Pb4ZnSeTe4 (I4/mmm) | r²SCAN | hole mass (harmonic mean over directions): 0.196 m_e | median energy of the optical transitions: 2.476 eV
CoPtSb6 (C2/m) | r²SCAN+rVV10 | states at Fermi level with spin-orbit coupling: 0.41 per eV per atom
aluminogermanate sodalite Na4Al3Ge3O12I | r²SCAN | shear modulus: 25.0 GPa | Young's modulus: 65.5 GPa | Poisson ratio: 0.31 | density: 3.05 g/cm³ | hydrostatic bulk modulus: 57.8 GPa | universal anisotropy index: 0.38
Ni6RhGe (C2/m) | r²SCAN + spin-orbit coupling | spin magnetisation: 0.48 T
Na4H3Cl (R-3m) | r²SCAN | mean Bader basin volume (Na): 9.9 Å³ | mean Bader basin volume (H): 19.8 Å³ | mean Bader basin volume (Cl): 30.9 Å³
C15H12Cl2N2O3 (Cc) | r²SCAN+rVV10 | mean Bader charge (C): 0.26 e | mean Bader charge (H): 0.16 e | mean Bader charge (O): -1.21 e | mean Bader charge (N): -0.84 e | mean Bader charge (Cl): -0.24 e
AuAs2 (C2/c) | r²SCAN | bulk modulus: 70 GPa
ScPt2 (Pnma) | r²SCAN | volume: 16 Å³/atom
NSe (P2_1/c) | rev-vdW-DF2 | mean distance from the Se site to its 2 nearest neighbours: 1.838 Å
Sr5Ti2N6 (C2/c), point defect V(N), site 8f at 0.06 0.48 0.38, in the growth that favours it most | r²SCAN with HSE06 band edges | formation energy with Fermi level in mid gap: 1.04 eV
hexagonal elpasolite Cs2NaGaF6 | r²SCAN | bulk modulus: 40 GPa
AgInSiSe4 (I-4), at 300 K | r²SCAN+rVV10 | lattice thermal conductivity: 2.1 W/(m K) | isotopically pure lattice thermal conductivity: 2.1 W/(m K) | lattice thermal conductivity in 100 nm grains: 1.2 W/(m K) | lattice thermal diffusivity: 1.4 mm²/s | isochoric heat capacity: 1.52 MJ/(m³ K) | heat capacity weighted anharmonic linewidth percent of frequency: 2.2
glassy hafnium lanthanum oxide (La/(Hf+La) = 0.46) | r²SCAN with HSE06's shift (remark: a learned potential made the glass) | calculated Tauc gap: 5.432 eV | refractive index at 633 nm: 2.057
Lu2MnS4 thiospinel | r²SCAN | elastic constant (C11): 99.2 GPa | elastic constant (C12): 56.7 GPa | elastic constant (C44): 35.4 GPa
La4Sb2PTe (P2/m) | r²SCAN+rVV10 | elastic constant (C46): 21.0 GPa
monoclinic benzene (C6H6) (P21/c) | HSE06+BSE | binding energy of the lowest direct exciton: 2.188 eV | energy of the lowest bright exciton: 4.670 eV | refractive index at 589 nm with excitons: 1.839
MgTi11O20(010) (Cm), top layer 2 O, then Ti2O2, Ti2O2, 2 O and MgTiO2, from the bulk band edges | HSE | surface ionization energy: 4.9 eV
Tc3Se4Cl (P-1) | r²SCAN+rVV10 | hole mass (at 12° from [1−1−1]): 0.47 m_e | hole mass (at 5° from a): 0.68 m_e | hole mass (at 22° from [11−1]): 1.2 m_e
V3TiC2Ge2 (P3m1) | HSE | energy of formation: -0.7 eV/atom
La2O2(CN2) (P6_3/mmc) | r²SCAN + spin-orbit coupling | valence spin splitting: 0.00 meV | valence spin splitting coefficient α: 0.00 eV Å | conduction spin splitting: 0.00 meV | conduction spin splitting coefficient α: 0.00 eV Å
FeHfF6 (Immm) | r²SCAN+U | electron mass (along b): 3.2 m_e
CsRbSn2O3(0001) (R-3m) | HSE06, as a correction to r²SCAN+rVV10 | surface ionisation energy by HSE06: 2.63 eV | surface electron affinity by HSE06: 1.03 eV
Ba2Mn3Sb2O2 (I4/mmm) | r²SCAN | electrons per atom (filled shells, Sb 5p): 4.5 | band centre from the Fermi level (filled shells, Sb 5p): -3.19 eV | electrons per atom (filled shells, O 2p): 5.3 | band centre from the Fermi level (filled shells, O 2p): -4.22 eV
CuAuAl2Se4 (I-42m) | r²SCAN | hole mass (in the ab plane): 0.86 m_e | hole mass (along c): 0.83 m_e
monoclinic Bi4Ti3O12 | r²SCAN + spin-orbit coupling | valence spin splitting: 10 meV | conduction spin splitting: 62 meV | conduction spin splitting coefficient α: 0.54 eV Å
Zr4AuInN2 (P-6m2) | GGA-PBEsol (remark: without LO-TO splitting) | top optical phonon: 515 cm-1
Zr2AlSi2 (C2/c) | r²SCAN | mean Bader basin volume (Zr): 15.1 Å³ | mean Bader basin volume (Al): 11.0 Å³ | mean Bader basin volume (Si): 21.9 Å³
BaAs2 (Pc), CB electrons | HSE06 + spin-orbit coupling | highest power factor over relaxation time (with a coefficient of at least 100 microvolt per K, 300 K): 3.4 ×10¹⁰ W/(m K² s) | highest power factor over relaxation time (with a coefficient of at least 100 microvolt per K, 600 K): 12 ×10¹⁰ W/(m K² s)
Y8Ti (I4/mmm) | r²SCAN | density: 4.44 g/cm³
ZnAl2GeN4 (Pmn21) | r²SCAN | net moment: 0.0 μB/atom
Ba3CaMg5Bi6 (Cm) | HSE06, with r²SCAN's spin-orbit correction | calculated band gap in the photodiode: 0.58 eV
AlInS2 (R-3m) | optB88-vdW | lowest optical phonon at the zone centre (negative if imaginary): 41.68 cm⁻¹